Q: What does r2SCAN give for LiGaAl2As2Se2 (space group P-4m2)?
A: The unit cell volume (Z = 1) is 183.5 Å³.

Task: estimate the LDA result for BaSrFeH<sub>6</sub> (space group F-43m).
Answer: volume of the unit cell 424.0 Å³ and number of formula units Z 4

Q: What does r2SCAN give for LaScP (space group P4/nmm)?
A: The volume of the unit cell is 142.4 Å³ and the number of atoms in the cell is 6.

Q: What does SevenNet-0 (machine-learned potential) give for MoAlB<sub>3</sub> (space group Cm)?
A: The unit cell volume is 103.1 Å³ and the number of atoms in the cell is 10.

Task: estimate the BEEF-vdW result for TiPt<sub>2</sub>S<sub>2</sub>Se<sub>4</sub> (space group P3m1) (remark: doubtful: it relaxed to a cell whose proportions differ from the given one's by over 8%).
Answer: unit cell volume (Z = 1) 215.3 Å³ and volume per atom 23.92 Å³

Task: estimate the r2SCAN result for Pd<sub>3</sub>Au<sub>12</sub>In (space group P4/mmm).
Answer: unit cell volume (Z = 1) 275.0 Å³ and volume per atom 17.19 Å³

Task: estimate the PBEsol result for Y<sub>3</sub>CuSnS<sub>7</sub> (space group P6<sub>3</sub>).
Answer: volume of the unit cell (Z = 2) 490.9 Å³

Task: estimate the PBEsol+D3 result for wurtzite zinc oxide (space group P6<sub>3</sub>mc).
Answer: volume of the unit cell (4 atoms) 46.62 Å³

Q: What does PET-OMat-S+D3(BJ) (machine-learned potential) give for B<sub>4</sub>PAsSb<sub>2</sub> (space group R3m)?
A: The volume of the conventional unit cell (hexagonal axes) is 363.8 Å³ and the number of atoms in the cell is 24.

Q: What does PBE give for CuPt-ordered In2AsSb (space group R3m)?
A: The cell volume V (hexagonal axes, 12 atoms) is 396.3 Å³ and the volume per atom is 33.03 Å³.

Task: estimate the r2SCAN result for Fe4Ni2GeSi (space group P-4m2).
Answer: unit cell volume 91.44 Å³ and number of atoms in the cell 8

Q: What does LDA give for AgIn2GaF6 (space group P-3m1)?
A: The unit cell volume is 160.0 Å³ and the number of formula units Z is 1.

Task: estimate the r2SCAN result for CsBa(CO<sub>3</sub>)F (space group P-6m2).
Answer: volume of the unit cell 138.7 Å³, number of atoms in the cell 7 and volume per atom 19.81 Å³

Q: What does r2SCAN give for BaZnInSn<sub>2</sub> (space group I-4m2)?
A: The unit-cell volume is 291.3 Å³ and the number of formula units Z is 2.

Task: estimate the r2SCAN result for CsGeSb (space group P3m1).
Answer: volume of the conventional unit cell 109.0 Å³ and number of formula units Z 1

Q: What does rev-vdW-DF2 give for GeS2 (space group I-42d) (remark: doubtful: it relaxed to a cell whose proportions differ from the given one's by over 8%)?
A: The conventional cell volume is 281.4 Å³ and the number of atoms in the cell is 12.